DFT results

1. F-43m InSb(110)/P4₂/mnm MnF₂(100) heterojunction: r2SCAN+rVV10 with HSE06 band edges valence-band offset (InSb minus MnF₂) 2.67 eV, conduction-band offset (InSb minus MnF₂) -2.06 eV
2. triclinic Hg₂SiF₆ (space group No. 2): r2SCAN+rVV10 effective mass of electrons 2.10 m_e
3. hexagonal Ti₆RuAs₂ (space group No. 189): r2SCAN meta-GGA electric field gradient (EFG) V_zz at ruthenium nuclei 13.6 ×10²¹ V/m², η_Q(Ru) 0.00, magnitude of the Ru quadrupole coupling constant 152 MHz, highest-frequency Ru NQR line 45.5 MHz, electric field gradient (EFG) V_zz at arsenic nuclei 1.39 ×10²¹ V/m², η_Q(As) 0.00
4. monoclinic La₄BiSeS₂ (space group No. 10): r2SCAN+rVV10 dip position in the reflection spectrum 670 nm, R_min at the reflectivity dip 19 %